Calculated properties

cubic Yb(111) covered by orthorhombic HfSi(001) / r2SCAN+rVV10 / work of separation: 2.41 J/m² / shortest distance across: 2.98 Å
tetragonal ZrAl₃(001) covered by tetragonal Sn(110) / r2SCAN+rVV10 / work of separation: 1.92 J/m² / shortest distance across: 2.95 Å / contact potential: 0.292 eV
cubic AlAs(111)A covered by trigonal La₂O₃(0001) / r2SCAN+rVV10 / work of separation: 1.96 J/m² / shortest distance across: 1.83 Å / interface dipole: -1.97 eV
matlockite-type BaHBr(001) covered by cubic BP(100) / r2SCAN+rVV10 / work of separation: 0.267 J/m² / shortest distance across: 3.49 Å / interface dipole: -0.404 eV
cubic CsH(100) covered by tetragonal MgF₂(110), fit 2 / r2SCAN+rVV10 / work of separation: 0.542 J/m² / shortest distance across: 1.86 Å / interface dipole: 2.89 eV
cubic LuPd(110) covered by monoclinic MoTe₂(001) / r2SCAN+rVV10 / work of separation: 1.27 J/m² / shortest distance across: 2.75 Å / contact potential: 1.07 eV
TiO₂(100) [P4₂/mnm] covered by hexagonal Si₃N₄(10-10), fit 2 / r2SCAN+rVV10 / work of separation: 1.45 J/m² / shortest distance across: 1.68 Å / interface dipole: 1.49 eV
cubic Y₂O₃(110) covered by polar orthorhombic ZrO₂(110) / r2SCAN+rVV10 / work of separation: 3.02 J/m² / shortest distance across: 2.08 Å / interface dipole: 1.38 eV
tetragonal Sr₂ZnN₂(001) covered by cubic VH₂(110) / r2SCAN+rVV10 (remark: this method failed a lab check: work of separation) / work of separation: 1.58 J/m²
anti-K2NiF4-type Ca₄P₂O(001) covered by face-centered cubic Au(100) / r2SCAN+rVV10 (remark: this method failed a lab check: work of separation) / work of separation: 1.46 J/m²
tetragonal CuInS₂(103) covered by hexagonal K₃As(0001) / r2SCAN+rVV10 / work of separation: 1.07 J/m² / shortest distance across: 2.51 Å / interface dipole: -3.48 eV
trigonal La₂O₃(01-11) covered by orthorhombic ScSi(010) / r2SCAN+rVV10 (remark: this method failed a lab check: work of separation) / work of separation: 1.55 J/m²
cubic SrO(100) covered by orthorhombic NdBO₃(101) / r2SCAN+rVV10 / work of separation: 1.19 J/m² / shortest distance across: 1.54 Å / interface dipole: 1.30 eV
Sn(100)/Ti-terminated aluminium diboride-structured TiB₂(0001) stack / r2SCAN+rVV10 / work of separation: 3.54 J/m² / work of adhesion (at most twice the metal's surface energy): 1.19 J/m² / contact angle: 0 degrees / spacing: 2.31 Å
P42/mnm RuO2(100) on P63/mmc Ti2InN(10-10), fit 2 / r2SCAN+rVV10 / work of separation: 2.95 J/m² / shortest distance across: 1.82 Å / contact potential: 1.88 eV
Fm-3m HfO2(110) on P-31m CdAs2O6(10-10) / r2SCAN+rVV10 / work of separation: 1.22 J/m² / shortest distance across: 1.70 Å / interface dipole: -2.58 eV
Cd(0001)/C40-structured VSi₂(11−21) stack / r2SCAN+rVV10 / work of separation: 1.32 J/m² / work of adhesion (at most twice the metal's surface energy): 0.92 J/m² / contact angle: 0 degrees / spacing: 2.38 Å
orthorhombic CdP₂(100) covered by scheelite-type CaZnF₄(001) / r2SCAN+rVV10 / work of separation: 0.49 J/m² / shortest distance across: 2.64 Å / interface dipole: -0.49 eV
TaN(10-10) [P-6m2] covered by pyrite CuS₂(100) / r2SCAN+rVV10 / work of separation: 0.65 J/m² / shortest distance across: 2.73 Å / contact potential: -0.11 eV
cubic Xe(110) covered by bixbyite Gd₂O₃(110) / r2SCAN+rVV10 / work of separation: 0.19 J/m² / shortest distance across: 3.36 Å / interface dipole: 0.14 eV
Fm-3m Pt(100) on P43212 Cu2S(101) / r2SCAN+rVV10 (remark: this method failed a lab check: work of separation) / work of separation: 2.82 J/m²
monoclinic Nb₂O₅(100) covered by orthorhombic TiGe₂(001) / r2SCAN+rVV10 (remark: this method failed a lab check: work of separation) / work of separation: 1.32 J/m²
Rh(111)/zircon-structured HfSiO₄(101) stack / r2SCAN+rVV10 (remark: this method failed a lab check: a work of adhesion's change between two substrates) / work of separation: 1.39 J/m² / work of adhesion (at most twice the metal's surface energy): 1.39 J/m² / contact angle: 119 degrees
RuAl(110) on NbC(110) (rock salt structure) / r2SCAN+rVV10 / work of separation: 4.14 J/m² / work of adhesion (at most twice the metal's surface energy): 4.14 J/m² / contact angle: 58 degrees / spacing: 1.82 Å
cubic HfN(100) covered by body-centered cubic Li(100) / r2SCAN+rVV10 / work of separation: 1.62 J/m² / shortest distance across: 1.98 Å / contact potential: 0.827 eV
cubic ZnSe(110) covered by α-CaF₂(110) / r2SCAN+rVV10 / work of separation: 0.72 J/m² / shortest distance across: 2.05 Å / interface dipole: -1.99 eV
cubic InSb(100) covered by tetragonal TaMoN(001) / r2SCAN+rVV10 (remark: this method failed a lab check: work of separation) / work of separation: 0.93 J/m²
P42/mnm MgTa2O6(100) on P-4m2 HgCdTe2(001) [zincblende (100)] / r2SCAN+rVV10 / work of separation: 0.42 J/m² / shortest distance across: 2.93 Å / interface dipole: 0.53 eV
cubic GaP(110) covered by cubic HgF₂(110) / r2SCAN+rVV10 / work of separation: 2.05 J/m² / shortest distance across: 1.84 Å
cubic PbS(100) covered by orthorhombic Ta₅B₆(111) / r2SCAN+rVV10 (remark: this method failed a lab check: work of separation) / work of separation: 1.73 J/m²
face-centered cubic Al(111) covered by hexagonal WN(0001) / r2SCAN+rVV10 / work of separation: 5.25 J/m² / shortest distance across: 2.75 Å / contact potential: 1.25 eV
monoclinic Ag₂ZnSiO₄(010) covered by tetragonal Bi₂O₂Se(112) / r2SCAN+rVV10 / work of separation: 1.26 J/m² / shortest distance across: 2.24 Å